Ni5RhIn3Sn3 (Pmm2); r²SCAN; unscreened free-carrier plasma energy ħω_p: 4.75 eV; smallest eigenvalue of the unscreened plasma frequency tensor: 2.74 eV; ħω of the lowest plasmon: 12.72 eV; Q_LSP (−ε′/ε″) at 633 nm: 0.46; solar absorptivity of the opaque material: 40 %; visible transmittance T_vis at a film thickness of 10 nm: 37 %
orthorhombic SrPt2Zn5 (#71); r²SCAN; unscreened free-carrier plasma energy ħω_p: 5.34 eV; smallest eigenvalue of the unscreened plasma frequency tensor: 5.13 eV; ħω of the lowest plasmon: 11.15 eV; Q_LSP (−ε′/ε″) at 633 nm: 0.80; solar absorptivity of the opaque material: 28 %; visible transmittance T_vis at a film thickness of 10 nm: 27 %
cubic HfCoNiGa (#216); r²SCAN; unscreened free-carrier plasma energy ħω_p: 3.50 eV; ħω of the lowest plasmon: 16.43 eV; solar absorptivity of the opaque material: 52 %; visible transmittance T_vis at a film thickness of 10 nm: 20 %; mean imaginary dielectric constant ε₂ due to interband transitions at wavelengths of 800 to 2500 nm: 12
tetragonal La2IrPdC (#123); r²SCAN; unscreened free-carrier plasma energy ħω_p: 4.45 eV; smallest eigenvalue of the unscreened plasma frequency tensor: 3.55 eV; ħω of the lowest plasmon: 8.39 eV; Q_LSP (−ε′/ε″) at 633 nm: 0.09; solar absorptivity of the opaque material: 49 %; visible transmittance T_vis at a film thickness of 10 nm: 29 %
tetragonal LaRhIrSnP (#129); r²SCAN; unscreened free-carrier plasma energy ħω_p: 3.58 eV; smallest eigenvalue of the unscreened plasma frequency tensor: 2.54 eV; ħω of the lowest plasmon: 15.41 eV; solar absorptivity of the opaque material: 49 %; visible transmittance T_vis at a film thickness of 10 nm: 26 %; spectral width of the indefinite-permittivity range: 0.00 eV
orthorhombic Sc3HfSi8 (#25); r²SCAN; unscreened free-carrier plasma energy ħω_p: 4.58 eV; smallest eigenvalue of the unscreened plasma frequency tensor: 2.67 eV; ħω of the lowest plasmon: 17.57 eV; solar absorptivity of the opaque material: 42 %; visible transmittance T_vis at a film thickness of 10 nm: 22 %; spectral width of the indefinite-permittivity range: 0.00 eV
tetragonal TiCuGe2 (#129); r²SCAN; unscreened free-carrier plasma energy ħω_p: 4.22 eV; smallest eigenvalue of the unscreened plasma frequency tensor: 3.51 eV; ħω of the lowest plasmon: 18.07 eV; solar absorptivity of the opaque material: 42 %; visible transmittance T_vis at a film thickness of 10 nm: 17 %; spectral width of the indefinite-permittivity range: 0.00 eV
cubic Sc2CuZn (#225); r²SCAN; unscreened free-carrier plasma energy ħω_p: 5.27 eV; ħω of the lowest plasmon: 13.24 eV; solar absorptivity of the opaque material: 47 %; visible transmittance T_vis at a film thickness of 10 nm: 41 %; mean imaginary dielectric constant ε₂ due to interband transitions at wavelengths of 800 to 2500 nm: 11